{"formula": "rhombohedral CdGaPS", "sg": "R3m, no. 160", "case": "V_{Ga} center, in the growth limit that most favours this defect", "xc": "r2SCAN with HSE06 band edges", "formation energy E_f of the defect with charge -3 for a Fermi level at the top of the valence band [eV]": 7.41}
{"formula": "orthorhombic V3SnC", "sg": "Cmcm, no. 63", "xc": "DFT-r2SCAN", "V-3d N(E_F) per eV per V atom": 0.58, "Sn-5s N(E_F) per eV per Sn atom": 0.008, "Sn-5p N(E_F) per eV per Sn atom": 0.079, "C-2p N(E_F) per eV per C atom": 0.035}
{"formula": "rhombohedral Bi5Al3Br12", "sg": "R-3c, no. 167", "xc": "r2SCAN+rVV10", "band-gap shift per unit pressure [meV/GPa]": 3.9, "calculated dE_g/d ln V [eV]": -0.07, "calculated hydrostatic deformation potential of the lowest direct gap (dE/d ln V) [eV]": -0.22, "K [GPa]": 19.2}
{"formula": "tetragonal PbZrO4", "sg": "I4_1md, no. 109", "xc": "DFT-r2SCAN", "electron Fröhlich coupling constant": 1.17, "electron-polaron binding energy E_b [meV]": 79, "polaronic electron mass [m₀]": 0.37, "Frohlich coupling strength for holes": 2.95, "E_b (hole polaron) [meV]": 206, "hole-polaron mass m_pol [m₀]": 3.6}
{"formula": "LaSnOS2", "sg": "P4/nmm", "case": "119Sn Mössbauer spectrum", "xc": "DFT-r2SCAN", "chemical isomer shift of tin relative to SnO2 or CaSnO3 [mm/s]": 2.57, "tin quadrupole splitting Δ [mm/s]": 1.64, "V_zz at the Sn nucleus [×10²¹ V/m²]": -19.8, "EFG asymmetry parameter η at the Sn site": 0.00}
{"formula": "hexagonal MoTe2(0001) with a PbF2(111) overlayer", "xc": "r2SCAN+rVV10 with HSE06 band edges", "VBM of PbF2 relative to MoTe2 [eV]": -2.48, "CBM of PbF2 relative to MoTe2 [eV]": 1.74}
{"formula": "orthorhombic Sc5Al3N8", "sg": "Immm, no. 71", "xc": "DFT-HSE06", "calculated smallest valence-to-conduction band gap at the same k-point [eV]": 1.542}
{"formula": "Cd3Hg2S5", "sg": "R3m", "case": "-3% uniaxial strain along [0001]", "xc": "PBEsol+D3", "cell volume per atom [Å^3/atom]": 24.3}
{"formula": "monoclinic Si3Ge2Sn", "sg": "Pm, no. 6", "case": "neutral V_{Ge} center (next to 1 Si and 3 Sn), 24-atom supercell", "xc": "rMS-RPBEl", "calculated energy gap between occupied and unoccupied states [eV]": 0.000}
{"formula": "α-W(110) on top of BaO2(001)", "xc": "r2SCAN+rVV10", "remark": "this method failed a lab check: work of separation", "work of interfacial separation [J m⁻²]": 4.52}
{"formula": "monoclinic In2GeTe6", "sg": "C2/c, no. 15", "xc": "r2SCAN+rVV10", "band-gap shift per unit pressure [meV/GPa]": -150, "calculated dE_g/d ln V [eV]": 1.56, "K [GPa]": 10.4}
{"formula": "OsCl4", "sg": "Cmmm", "xc": "r2SCAN+rVV10", "root-mean-square displacement of Os along one axis at 298 K [Å]": 0.112, "root-mean-square displacement of Cl along one axis at 298 K [Å]": 0.143}